Compound & Symmetry & Method & Remark & Result \\
\hline
MnGeON & P4/nmm & r²SCAN+rVV10 & has imaginary modes & wavenumber of the most imaginary phonon mode -182 cm-1 \\
Sr3Fe2MoO9 & P-3m1 & r²SCAN+U & has imaginary modes & wavenumber of the most imaginary phonon mode -110 cm-1; maximum phonon wavenumber 829 cm-1 \\
Ba2TiSi2O8 & P4bm & r2SCAN & has imaginary modes & wavenumber of the most imaginary phonon mode -33 cm-1; maximum phonon wavenumber 1093 cm-1; highest zone-center longitudinal optical phonon frequency 1093 cm-1 \\